Calculated properties

PrAl2Si2 [P-3m1]; r2SCAN meta-GGA; a-axis plasma energy 5.3 eV; plasma frequency ωp along c 1.9 eV
Pd5AgP [P4/mmm]; r2SCAN meta-GGA; plasma frequency 5.0 eV; rms Fermi velocity 0.62 ×10⁶ m/s; spin-summed Fermi-level DOS 0.38 per eV per atom; electron–phonon coupling constant λ 0.21; transport electron-phonon coupling constant 0.21; phonon energy ħω where cumulative λtr(ω) reaches λtr/2 14 meV
Y8C3OSe4 [R-3m]; r2SCAN meta-GGA; plasma frequency 3.4 eV; rms Fermi velocity 0.58 ×10⁶ m/s; electron–phonon coupling-weighted log-average phonon energy ħω_log 25 meV; Allen–Dynes root-mean-square phonon frequency ω2 31 meV; λ⟨ω²⟩ 310 meV²; phonon energy at which the cumulative electron-phonon coupling λ(ω) reaches half its total 23 meV
ordered Mg0.5Cd0.5Ag [Fm-3m]; r2SCAN meta-GGA; plasma frequency 8.7 eV; rms Fermi velocity 1.44 ×10⁶ m/s; electron–phonon coupling-weighted log-average phonon energy ħω_log 9.3 meV; Allen–Dynes root-mean-square phonon frequency ω2 14 meV; λ⟨ω²⟩ 56 meV²; phonon energy at which the cumulative electron-phonon coupling λ(ω) reaches half its total 9.4 meV
Y2IrAl4Ge2 [I4/mmm]; r2SCAN meta-GGA; plasma frequency 3.2 eV; rms Fermi velocity 0.59 ×10⁶ m/s; electron–phonon coupling-weighted log-average phonon energy ħω_log 18 meV; Allen–Dynes root-mean-square phonon frequency ω2 21 meV; λ⟨ω²⟩ 100 meV²; phonon energy at which the cumulative electron-phonon coupling λ(ω) reaches half its total 18 meV
Hf4AlAs [I422]; r2SCAN meta-GGA; plasma frequency 2.9 eV; rms Fermi velocity 0.44 ×10⁶ m/s; electron–phonon coupling-weighted log-average phonon energy ħω_log 14 meV; Allen–Dynes root-mean-square phonon frequency ω2 16 meV; λ⟨ω²⟩ 61 meV²; phonon energy at which the cumulative electron-phonon coupling λ(ω) reaches half its total 13 meV
Sc2MgIr4Ga [P4/mmm]; PBEsol+SOC; plasma frequency 4.6 eV; rms Fermi velocity 0.62 ×10⁶ m/s; spin-summed Fermi-level DOS 0.31 per eV per atom; electron–phonon coupling constant λ 0.15; transport electron-phonon coupling constant 0.15; phonon energy ħω where cumulative λtr(ω) reaches λtr/2 14 meV
LaCuGa3 [I4mm]; r2SCAN meta-GGA; plasma frequency 4.7 eV; rms Fermi velocity 0.72 ×10⁶ m/s; spin-summed Fermi-level DOS 0.31 per eV per atom; electron–phonon coupling constant λ 0.40; transport electron-phonon coupling constant 0.39; phonon energy ħω where cumulative λtr(ω) reaches λtr/2 13 meV
ScCu4Si2 [P42/mnm]; r2SCAN meta-GGA; plasma frequency 3.9 eV; rms Fermi velocity 0.46 ×10⁶ m/s; electron–phonon coupling-weighted log-average phonon energy ħω_log 19 meV; Allen–Dynes root-mean-square phonon frequency ω2 25 meV; λ⟨ω²⟩ 210 meV²; phonon energy at which the cumulative electron-phonon coupling λ(ω) reaches half its total 20 meV
Zr6Bi2P [P-62m]; r2SCAN meta-GGA; a-axis plasma energy 2.0 eV; plasma frequency ωp along c 2.8 eV
Ru7B3 [P63mc]; r2SCAN meta-GGA; a-axis plasma energy 2.6 eV; plasma frequency ωp along c 3.0 eV
Ti2CN [P4/mmm]; r2SCAN meta-GGA; plasma frequency 5.9 eV; rms Fermi velocity 0.65 ×10⁶ m/s; electron–phonon coupling-weighted log-average phonon energy ħω_log 40 meV; Allen–Dynes root-mean-square phonon frequency ω2 50 meV; λ⟨ω²⟩ 1200 meV²; phonon energy at which the cumulative electron-phonon coupling λ(ω) reaches half its total 38 meV